First-principles data

| Compound | Space group | Method | Result | experiment |
|---|---|---|---|---|
| ZrWO$_5$ | P2$_1$/c | r2SCAN+rVV10 | density 6.95 g/cm³; cohesive energy 7.01 eV/atom | - |
| Ru$_3$AlSb$_4$ | P2/m | r2SCAN+rVV10 | density 8.83 g/cm³; energy above competing phases 30 meV/atom; cohesive energy 4.74 eV/atom; states at Fermi level 0.21 per eV per atom | - |
| ordered CdSnAs$_{0.5}$P$_{1.5}$ | C2 | r2SCAN+rVV10 | density 5.06 g/cm³; energy above competing phases 2 meV/atom; cohesive energy 3.07 eV/atom | - |
| NbO2 | Pbca | r2SCAN | density 5.927 g/cm³; mean distance to the nearest neighbour 1.966 Å; lattice constant a 5.281 Å; lattice constant b 9.287 Å; lattice constant c 5.708 Å; mean distance from the Nb site to its 6 nearest neighbours 2.059 Å | NbO2 (I41/a): density = 5.9 g/cm³ (X-ray) |